compound  space group  system  functional  remark  result
Mg2CdSc6In3  C2/m, No. 12  -  DFT (LDA)  -  calculated band-gap energy 0.00 eV
LaZn3Si  I4mm  -  PET-OMat-S (machine-learned potential)  -  bulk modulus K 77 GPa
CdZnSn2As4(123) surface  I-4, No. 82  -  r2SCAN+rVV10  may be polar  surface energy 0.85 J/m²
Mg4Sc3S8  C2/m  -  DFT (r2SCAN)  -  visible light transmission (VLT) through a 10 nm film 90 %; hyperbolic spectral bandwidth Δ(ħω) 0.33 eV; avg. Im ε_inter for λ from 800 to 2500 nm 0.28
La2HfRh4Ge3  P-4m2, No. 115  -  DFT (r2SCAN)  -  bulk modulus K 137 GPa
Sr2ZnP2  Ibam  Cr on Zn's site  r2SCAN+rVV10 with HSE06 band edges  further charges may be stable  number of unpaired electrons (q = +2) 2; number of unpaired electrons (q = +1) 3; number of unpaired electrons (q = 0) 4; number of unpaired electrons (q = -1) 5
MoRuIrSi3  Pmm2, No. 25  -  BEEF-vdW  -  calculated band-gap energy 0.00 eV
SmScGe2O7  C2, No. 5  -  r2SCAN shifted to the HSE06 gap  4f levels left out  optical absorption edge at 1 μm⁻¹ (direct transitions only) 5.86 eV; calculated absorption edge offset above E_g 0.08 eV; optical absorption edge at 10 μm⁻¹ (direct transitions only) 6.73 eV; optical absorption coefficient for vertical transitions at a wavelength of 589 nm 0.00 per μm; ideal PCE at 0.5 μm absorber thickness (direct transitions only) 0.0 %
Tl2CrO4  Pnma  -  DFT (r2SCAN)  -  ratio of bulk modulus to shear modulus 3.11; longitudinal sound velocity v_L 2.33 km s⁻¹; shear wave velocity 1.10 km s⁻¹; mean sound velocity v_m 1.24 km s⁻¹; Debye temperature θ_D 141 K; amorphous limit of the lattice thermal conductivity 0.37 W m⁻¹ K⁻¹
ScRhZrRuTe2  R3m  -  DFT-PBEsol  -  bulk modulus K 135 GPa
CdO  Pm-3m  -  DFT-PBEsol  -  electronic density of states near the Fermi level (within about 0.2 eV) 0.318 states/eV per atom; ⟨v_F⟩ 1.536 10⁵ m/s; ΔE relative to the ZB phase 307.5 meV per atom
CoNi3Si8  Cmmm  +2.25% biaxial strain in the (010) plane  GFN1-xTB (tight binding)  -  E(ε) − E(0) 2.951 meV per atom; average in-plane stress (σ_xx + σ_yy)/2 (tensile > 0) 1.331 GPa